According to r²SCAN+U, Mn1 Nb1 O3 (P-1) has an electron density of states mass of 2.4 m_e, an effective density of conduction states at 300 K of 9.2e+19 per cm³, a distance to the next conduction band of its spin of 0.72 eV, a hole mass of 3.0 m_e, a hole density of states mass of 5.4 m_e and an effective density of valence states at 300 K of 3.2e+20 per cm³.
At the r²SCAN+U level, Br8 K1 Pb2 U1 (P2/m) shows an electron density of states mass of 1.2 m_e, an effective density of conduction states at 300 K of 3.2e+19 per cm³, a distance to the next conduction band of its spin of 0.22 eV, a distance to the conduction bottom of the other spin of 0.03 eV, a hole density of states mass of 17 m_e and an effective density of valence states at 300 K of 1.7e+21 per cm³.
At the r²SCAN+rVV10 level, TlSrBr3 (P21/m) shows an electron density of states mass of 0.62 m_e, an effective density of conduction states at 300 K of 1.2e+19 per cm³, a distance to the next conduction band of 0.66 eV, a hole mass of 2.1 m_e, a hole density of states mass of 4.9 m_e and an effective density of valence states at 300 K of 2.7e+20 per cm³.
According to r²SCAN+rVV10, ZnS2O6·6H2O (P-1) has an electron density of states mass of 1.6 m_e, an effective density of conduction states at 300 K of 5.1e+19 per cm³, a distance to the next conduction band of 0.64 eV, a hole mass of 8.9 m_e, a hole density of states mass of 12 m_e and an effective density of valence states at 300 K of 1.1e+21 per cm³.
At the r²SCAN level, CaAg2GeS4 (I222) shows an electron density of states mass of 0.29 m_e, an effective density of conduction states at 300 K of 4e+18 per cm³, a distance to the next conduction band of 1.03 eV, a hole mass of 0.43 m_e, a hole density of states mass of 0.50 m_e and an effective density of valence states at 300 K of 8.9e+18 per cm³.
At the r²SCAN+U level, Rb2Ni2TeO6 (C2/m) shows an electron density of states mass of 0.47 m_e, an effective density of conduction states at 300 K of 8.1e+18 per cm³, a distance to the next conduction band of its spin of 1.00 eV, a hole mass of 13 m_e, a hole density of states mass of 16 m_e and an effective density of valence states at 300 K of 1.6e+21 per cm³.
According to r²SCAN+rVV10, C10H14MgN4O8 (P-1) has an electron density of states mass of 6.6 m_e, an effective density of conduction states at 300 K of 4.3e+20 per cm³, a distance to the next conduction band of 0.02 eV, a hole mass of 16 m_e, a hole density of states mass of 17 m_e and an effective density of valence states at 300 K of 1.8e+21 per cm³.
At the r²SCAN level, As1 Br3 Ca6 N2 (C2/m) shows an electron density of states mass of 1.5 m_e, an effective density of conduction states at 300 K of 4.8e+19 per cm³, a distance to the next conduction band of 0.34 eV, a hole mass of 8.6 m_e, a hole density of states mass of 9.4 m_e and an effective density of valence states at 300 K of 7.2e+20 per cm³.